Computed values

3R-MoSeS (space group R3m) by r2SCAN+rVV10 → DOS effective mass md* of the conduction band 2.4 m₀, conduction band effective density of states Nc at 300 K 9.1e+19 cm⁻³, spacing of the two lowest CBs 0.77 eV, hole effective mass 0.83 m₀, DOS effective mass m*_DOS (holes) 0.83 m₀, effective valence band density of states (300 K) 1.9e+19 cm⁻³
monoclinic Hg3Se2Br2 (space group #12) by revPBE+D3 → calculated electronic band gap 1.28 eV; vs experiment: band gap 2.22 eV (direct)